Calculated properties

crystal, symmetry, functional, result
ZrPtGa, "P63/mmc, #194", MACE-MPA-0 (machine-learned potential), cell volume V (6 atoms) 105.0 Å³
BaPtTe, "I41md, #109", r²SCAN, conventional cell volume (12 atoms) 350.3 Å³
HfTi3N4, "Pmm2, #25", r²SCAN, cell volume V 80.43 Å³; number of formula units Z 1
Sc4AgCu2Ga, "R-3m, #166", PBEsol, volume of the conventional unit cell (hexagonal axes) 425.2 Å³; number of atoms in the cell 24
Mn3Fe3Si2, "R3m, #160", r²SCAN, cell volume (hexagonal axes) 285.8 Å³; number of atoms in the cell 24
ScZr, "Pnma, #62", r²SCAN, unit cell volume (Z = 4) 190.9 Å³
Hf3ZrO8, Cc, r²SCAN, unit cell volume (48 atoms) 473.4 Å³
Cu3AgAl4O8, R-3m, r²SCAN, "unit cell volume (hexagonal axes, 48 atoms) 488.2 Å³"
Fe2RuB3, R32, PBEsol, unit cell volume (hexagonal axes) 155.8 Å³; number of formula units Z 3
lutetium sesquiselenide (Lu2Se3), "R-3c, #167", optB86b-vdW, "unit cell volume (hexagonal axes, 30 atoms) 805.8 Å³; volume per atom 26.86 Å³"
Na2VO(SO4)2, "Cc, #9", r2SCAN+U+rVV10, unit cell volume 724.6 Å³; number of atoms in the cell 56
Mo2SSe2Te, "C2/m, #12", HSE06+D3, unit cell volume (24 atoms) 498.7 Å³
Ag8InSn2, "C2/m, #12", r²SCAN, conventional cell volume (Z = 2) 444.2 Å³
ordered Hf0.5Zr0.5O2, "P21, #4", HSE06, unit cell volume 134.5 Å³; number of atoms in the cell 12
ZrMoZn4, "F-43m, #216", r²SCAN, unit cell volume (Z = 4) 358.3 Å³
MgTaPt2, "P4/mmm, #123", HSEsol, cell volume (4 atoms) 61.71 Å³; volume per atom 15.43 Å³